When Ta6Pd7 (space group R-3m) is calculated with HSE, the volume of the conventional unit cell (hexagonal axes, 39 atoms) is 632.5 Å³. We ran AM05 on HfSi2 (space group Fddd) and found that its conventional cell volume (24 atoms) is 375.0 Å³ and its volume per atom is 15.63 Å³. When Hf3ZrO8 (space group I-42m) is calculated with MACE-MPA-0 (machine-learned potential), the cell volume V is 273.7 Å³ and the number of formula units Z is 2. We ran GGA-PBEsol on Al5P2Sb3 (space group R3m) and found that its unit cell volume (hexagonal axes) is 763.6 Å³ and its number of formula units Z is 3. We ran vdW-DF3-opt2 on Be8SeO7 (space group P3m1) and found that its unit cell volume (16 atoms) is 129.1 Å³. We ran LDA on Nb3W5 (space group Im-3m) and found that its cell volume (Z = 2) is 254.3 Å³. When Au2CdSnTe4 (space group I-42m) is calculated with HSE, the cell volume V (Z = 2) is 531.7 Å³. We ran GGA-PBE on LiScNi2O4 (space group P4/mmm) and found that its unit cell volume is 80.61 Å³ and its number of atoms in the cell is 8. We ran GGA-PBEsol on KTiOSe (space group Pmm2) and found that its cell volume V is 92.57 Å³ and its number of atoms in the cell is 4. We ran r2SCAN+D3(BJ) on La4H3FCl8 (space group Imm2) and found that its cell volume V is 740.5 Å³ and its number of formula units Z is 2. When MgFe2O4 (space group Fd-3m) is calculated with GGA-PBEsol (remark: not the ground state), the unit-cell volume (56 atoms) is 590.4 Å³. When argutite (GeO2) is calculated with LAK, the unit cell volume (Z = 2) is 57.55 Å³ and the volume per atom is 9.592 Å³. When Mg4HfN4 (space group Pnnm) is calculated with r²SCAN, the unit-cell volume is 221.4 Å³, the number of formula units Z is 2 and the volume per atom is 12.30 Å³. We ran r²SCAN on K2TaTe3O12 (space group R-3m) and found that its volume of the conventional unit cell (hexagonal axes) is 819.2 Å³ and its number of atoms in the cell is 54. When InGaAl2N4 (space group Pmm2) is calculated with GGA-PBEsol, the conventional cell volume is 94.42 Å³, the number of atoms in the cell is 8 and the volume per atom is 11.80 Å³. When BaAu2HfSe3S (space group P1) is calculated with BEEF-vdW, the conventional cell volume is 241.8 Å³ and the number of atoms in the cell is 8. We ran MACE-MPA-0+D3(BJ) (machine-learned potential) on MgCdPt2O6 (space group R3) and found that its cell volume (hexagonal axes) is 341.1 Å³ and its number of formula units Z is 3. We ran LDA on WMoSe4 (space group R3m) and found that its cell volume V (hexagonal axes) is 352.5 Å³ and its number of formula units Z is 3. When K2AgCuTe2 (space group P-6m2) is calculated with PBEsol+D3(BJ) (remark: doubtful: it relaxed to a cell whose proportions differ from the given one's by over 8%), the volume of the unit cell (6 atoms) is 160.8 Å³. When WNi2Ga (space group P4/mmm) is calculated with LDA, the conventional cell volume (4 atoms) is 48.17 Å³. We ran r²SCAN on LaNi3Rh2 (space group Cmmm) and found that its volume of the conventional unit cell (12 atoms) is 183.0 Å³. We ran GGA-PBE on YAl3B2N6 (space group P3m1) (remark: doubtful: it relaxed to a cell whose proportions differ from the given one's by over 8%) and found that its unit cell volume is 139.4 Å³, its number of formula units Z is 1 and its volume per atom is 11.61 Å³. When In2SbAlN4 (space group I-4) is calculated with GGA-PBEsol, the volume of the unit cell is 236.4 Å³, the number of atoms in the cell is 16 and the volume per atom is 14.77 Å³. When LaRu2Al2 (space group I4/mmm) is calculated with PET-OMAD-S (machine-learned potential), the unit cell volume is 186.8 Å³, the number of formula units Z is 2 and the volume per atom is 18.68 Å³. When Hg4TeS3 (space group P-43m) is calculated with GGA-PBE, the unit-cell volume is 234.6 Å³ and the number of formula units Z is 1. When (H3O)I·H2O (space group Pmc2_1) is calculated with r2SCAN+rVV10, the conventional cell volume is 199.7 Å³, the number of formula units Z is 2 and the volume per atom is 12.48 Å³. We ran MACE-MPA-0 (machine-learned potential) on CdGa4Bi4Se (space group R3m) and found that its unit-cell volume (hexagonal axes) is 962.3 Å³ and its number of formula units Z is 3. When GeSb2S4 (space group I-4m2) is calculated with AM05, the unit cell volume (14 atoms) is 315.8 Å³. We ran revTPSS on Nb2Co2SiGe (space group P-4m2) and found that its unit cell volume is 87.98 Å³ and its number of atoms in the cell is 6. When Mn2HF3 (space group P2_1) is calculated with r2SCAN+U, the unit cell volume (36 atoms) is 449.3 Å³. We ran GGA-PBE on rutile-type ZrO2 and found that its unit-cell volume (Z = 2) is 78.70 Å³. We ran r2SCAN+rVV10 on Ba2Sn4Bi5 (space group C2/m) and found that its conventional cell volume is 761.6 Å³ and its number of atoms in the cell is 22.